First-principles data

Compound	Space group	Case	Theory	Remark	Result
Pt3PdCa2	R-3m, #166	-	r2SCAN meta-GGA	-	modulus of elasticity in shear 58.7 GPa; Young's modulus E 154 GPa; lateral contraction ratio ν 0.31; volumetric mass density 11.4 g/cm3; modulus of hydrostatic compression 137 GPa; universal anisotropy index (5G_V/GR + KV/KR − 6) 0.29
Mo2Ti3	R-3m, #166	biaxially strained by +2% in the (0001) plane, cell otherwise fixed	GGA-PBEsol	without LO-TO splitting	highest optical phonon frequency at Γ 240 cm-1